Calculated properties

orthorhombic BaCoO2 (Cmme); GGA-PBEsol; maximum distance from Ba to its first-shell neighbors: 3.245 Å